Simulation summary

Q: What does HISS give for PtNi2F8 (space group C2/m) (remark: not the ground state)?
A: The magnetic moment is 4.00 μB per formula unit.

Task: estimate the PBE result for Sr3H2Br4 (space group P21/m).
Answer: magnetic moment 0.00 μB per formula unit

Q: What does r2SCAN give for ScIn3O3 (space group R3)?
A: The magnetic moment is 0.00 μB per formula unit.

Q: What does HSE06 give for ZnMgO2 (space group Cm)?
A: The magnetic moment is 0.00 μB per formula unit.

Task: estimate the r2SCAN result for Na2CO3 (space group C2/c).
Answer: magnetic moment 0.00 μB per formula unit

Q: What does r2SCAN give for Ni2ZrB2C (space group I4/mmm)?
A: The magnetic moment is 0.00 μB per formula unit.

Task: estimate the r2SCANh result for Nb3ScO6 (space group R-3).
Answer: magnetic moment 0.00 μB per formula unit

Task: estimate the r2SCAN result for Ni2ZrGe3 (space group I4/mmm).
Answer: magnetic moment 0.00 μB per formula unit

Task: estimate the PBE result for BeLiN (space group P213).
Answer: magnetic moment 0.00 μB per formula unit

Task: estimate the r2SCAN result for ScBi3Ru2O9 (space group C2/m) (remark: another spin order may be lower).
Answer: magnetic moment 2.26 μB per formula unit

Task: estimate the optB86b-vdW result for PtCo3 (space group Pm-3m).
Answer: magnetic moment 5.46 μB per formula unit

Task: estimate the r2SCAN+rVV10 result for C26H16CuN4O4 (space group P-1).
Answer: magnetic moment 1.00 μB per formula unit

Q: What does r2SCAN give for Nd2CuO4-type PdLa2O4?
A: The magnetic moment is 0.00 μB per formula unit.

Q: What does r2SCAN+U give for Fe2O3 (space group Ima2)?
A: The magnetic moment is 1.2 μB per formula unit.

Q: What does r2SCAN give for MnFePtNi9 (space group Amm2) (remark: another spin order may be lower)?
A: The magnetic moment is 13.53 μB per formula unit.

Q: What does HSE06 give for SnMn2YSi (space group Cmcm) (remark: another spin order may be lower)?
A: The magnetic moment is 7.96 μB per formula unit.

Q: What does PBEsol give for Co4MnV5 (space group P4/mmm) (remark: another spin order may be lower)?
A: The magnetic moment is 7.08 μB per formula unit.

Task: estimate the r2SCAN result for La7Pt2Ag2 (space group Imm2).
Answer: magnetic moment 0.00 μB per formula unit

Q: What does r2SCAN give for InSc2S (space group R-3m)?
A: The magnetic moment is 0.00 μB per formula unit.

Q: What does revPBE give for TmPt3 (space group Pm-3m) (remark: 4f moments left out)?
A: The magnetic moment is 0.00 μB per formula unit.

Task: estimate the r2SCAN+rVV10 result for In4BaTe3 (space group I4/mcm).
Answer: magnetic moment 0.00 μB per formula unit

Task: estimate the r2SCAN+rVV10 result for CaLi4As2 (space group R-3m).
Answer: magnetic moment 0.00 μB per formula unit

Task: estimate the r2SCAN+rVV10 result for Ni6MnV (space group Fm-3m).
Answer: magnetic moment 4.95 μB per formula unit

Task: estimate the r2SCAN+rVV10 result for B2 RhMn (remark: the magnetic order is undecided).
Answer: magnetic moment 4.15 μB per formula unit